First-principles data

TlSe-type InGaSe$_{2}$ was studied in HISS, where its unit-cell volume equals 415.4 Å³, its number of formula units Z equals 4 and its volume per atom equals 25.96 Å³.
Within MACE-MPA-0+D3(BJ) (machine-learned potential), half-Heusler VRuSb (space group F$\bar{4}$3m, cubic) is found to have a unit-cell volume of 214.0 Å³, a number of formula units Z of 4 and a volume per atom of 17.83 Å³.
ScMnNi (space group Imma) was studied in r2SCAN, where its unit-cell volume (12 atoms) equals 180.1 Å³ and its volume per atom equals 15.01 Å³.
Within WC, galena (PbS) (space group Fm-3m) is found to have a unit-cell volume (Z = 4) of 208.9 Å³.
Ni3 Pb1 Sn2 (space group R32, rhombohedral) was studied in PET-OMat-S (machine-learned potential), where its unit-cell volume (hexagonal axes) equals 649.2 Å³, its number of formula units Z equals 6 and its volume per atom equals 18.03 Å³.
HfTiO4 (space group I41md) was studied in PBEsol, where its unit-cell volume equals 272.3 Å³ and its number of atoms in the cell equals 24.
Within r²SCAN-L, Ge2 Hf1 O8 Sn1 (space group C2/m, monoclinic) is found to have a unit-cell volume of 262.2 Å³ and a number of formula units Z of 2.
Within r2SCAN, CaPdBN (space group P4/nmm) is found to have a unit-cell volume (8 atoms) of 108.1 Å³.
Mo1 Ni1 P1 (space group P$\bar{6}$2m, hexagonal) was studied in PBE, where its unit-cell volume equals 111.2 Å³ and its number of formula units Z equals 3.
Within r²SCAN+rVV10, Cd8 Cu1 Sb15 (space group P1, triclinic) is found to have a unit-cell volume (24 atoms) of 737.3 Å³.
Within SevenNet-l3i5 (machine-learned potential), Cu1 Ga1 S2 (space group P6$_{3}$/mmc, hexagonal) is found to have a unit-cell volume of 159.1 Å³ and a number of atoms in the cell of 8.
Al1 Ga1 N2 (space group P4/mmm, tetragonal) was studied in r2SCAN, where its unit-cell volume equals 35.39 Å³ and its number of formula units Z equals 1.
HfTaSi2 (space group Pmmm) was studied in LDA, where its unit-cell volume (4 atoms) equals 63.58 Å³.
Within r2SCAN, La1 Ni1 Sb1 (space group P6$_{3}$/mmc, hexagonal) is found to have a unit-cell volume (12 atoms) of 286.2 Å³.
Within PBE, Cl1 Cs1 I2 Sr1 (space group Pm, monoclinic) is found to have a unit-cell volume (5 atoms) of 241.9 Å³ and a volume per atom of 48.38 Å³.
Within r2SCAN, PtPdNi2Si4 (space group Pm) is found to have a unit-cell volume of 107.7 Å³, a number of formula units Z of 1 and a volume per atom of 13.46 Å³.
Within r2SCAN, Sc2AuSi3 (space group Fmmm) is found to have a unit-cell volume of 849.1 Å³ and a number of formula units Z of 8.
As1 Mn1 Tc1 (space group Ama2, orthorhombic) was studied in r2SCAN, where its unit-cell volume (Z = 12) equals 532.8 Å³.
Within PET-OMat-S (machine-learned potential), Cd2AuAg6Zn3 (space group C2/m) is found to have a unit-cell volume (Z = 2) of 423.8 Å³.
Within r²SCAN+U, Cr1 F6 Li2 (space group P2$_{1}$/c, monoclinic) is found to have a unit-cell volume (18 atoms) of 183.6 Å³.
Cs1 K1 O5 Rb2 Sb2 (space group Cm, monoclinic) was studied in r2SCAN, where its unit-cell volume equals 531.7 Å³ and its number of atoms in the cell equals 22.
Within PET-OMat-S (machine-learned potential), F6 Fe1 Li3 (space group R$\bar{3}$, rhombohedral) is found to have a unit-cell volume (hexagonal axes) of 655.4 Å³ and a number of atoms in the cell of 60.
Within PBE, Hf1 O8 Si2 Sn1 (space group I$\bar{4}$m2, tetragonal) is found to have a unit-cell volume of 264.4 Å³, a number of formula units Z of 2 and a volume per atom of 11.02 Å³.
Cu1 Ga1 Ge1 S4 (space group I$\bar{4}$, tetragonal) was studied in r²SCANh, where its unit-cell volume (Z = 2) equals 286.2 Å³.
Within MACE-MPA-0 (machine-learned potential), tetragonal perovskite SnTiO$_{3}$ is found to have a unit-cell volume (Z = 1) of 73.50 Å³.
Mo1 Ti1 (space group Imma, orthorhombic) was studied in PBE, where its unit-cell volume (Z = 4) equals 128.8 Å³.
Ga1 Li1 Ti1 Zn1 (space group Pmmm, orthorhombic) was studied in r²SCAN+D3(BJ)-ATM, where its unit-cell volume equals 59.26 Å³ and its number of formula units Z equals 1.
C1 O2 Ti6 (space group Pnnm, orthorhombic) was studied in r2SCAN, where its unit-cell volume equals 222.8 Å³ and its number of atoms in the cell equals 18.
fluorite-type PbO$_{2}$ was studied in HSE06, where its unit-cell volume equals 146.6 Å³ and its number of atoms in the cell equals 12.
CaMgPF (space group P4/nmm) was studied in r²SCAN+rVV10, where its unit-cell volume (Z = 2) equals 141.6 Å³ and its volume per atom equals 17.70 Å³.
Ba3 Ce1 In1 S6 (space group R$\bar{3}$c, rhombohedral) was studied in r²SCAN+rVV10, where its unit-cell volume (hexagonal axes) equals 1792 Å³ and its number of formula units Z equals 6.
O2 Ti1 (space group C2/m, monoclinic) was studied in HSE06, where its unit-cell volume (18 atoms) equals 196.0 Å³.